{"compound": "Ti3GeN2", "space_group": "P63/mmc", "method": "r²SCAN with the coupling to phonons", "γ (r2SCAN, with SOC correction if any) [mJ/(mol K²)]": 9.03}
{"compound": "scandium cobalt carbide (Sc3CoC4)", "space_group": "No. 71", "method": "r²SCAN", "density [g cm⁻³]": 4.55, "decomposition energy (negative if stable) [meV per atom]": -50, "atomisation energy per atom [eV atom⁻¹]": 6.43, "DOS at EF [per eV per atom]": 0.31}
{"compound": "Ca-Pd compound Ca13Pd2", "space_group": "No. 2", "method": "r²SCAN", "elastic tensor component C24 [GPa]": -0.8, "elastic tensor component C25 [GPa]": -1.1, "elastic tensor component C26 [GPa]": -2.2, "elastic tensor component C34 [GPa]": -0.1, "elastic tensor component C35 [GPa]": 1.8, "elastic tensor component C36 [GPa]": 1.0}
{"compound": "Mn-In compound MnIn12", "space_group": "No. 204", "method": "r²SCAN", "R at 589 nm [%]": 85.41, "optical constant n at 589 nm": 1.519, "optical constant k at λ = 589 nm": 5.942, "optical constant n at 193 nm": 0.216, "optical constant k at λ = 193 nm": 1.871}
{"compound": "uranium hafnium carbide (UHfC2)", "space_group": "No. 166", "system": "(10-14) surface plane", "method": "r²SCAN", "E_vac − EF [eV]": 2.6}
{"compound": "molybdenum dinitride (MoN2)", "space_group": "No. 227", "method": "r²SCAN", "remark": "without LO-TO splitting", "ω_max(Γ) [1/cm]": 1180}
{"compound": "calcium nickel carbide (Ca4Ni3C5)", "space_group": "No. 12", "method": "r²SCAN", "D(EF) [per eV per atom]": 0.20}
{"compound": "rubidium barium protactinium sulfide (RbBaPaS4)", "space_group": "No. 107", "method": "r²SCAN+rVV10", "m*_DOS (electrons) [mₑ]": 6.0, "conduction band effective density of states Nc at 300 K [cm⁻³]": 3.7e+20, "gap to the next-higher conduction band [eV]": 0.00, "mh [mₑ]": 0.95, "density-of-states mass md* for holes [mₑ]": 1.5, "effective density of states in the valence band at 300 K [cm⁻³]": 4.7e+19}